| compound | space group | method | interband ε2 (0.5 eV) | interband ε2 (0.75 eV) | interband ε2 (1 eV) | interband ε2 (1.25 eV) | interband ε2 (1.5 eV) | interband ε2 (2 eV) |
|---|---|---|---|---|---|---|---|---|
| orthorhombic NbMoCo | Fddd | r²SCAN | 120 | 74 | 63 | 49 | 40 | 34 |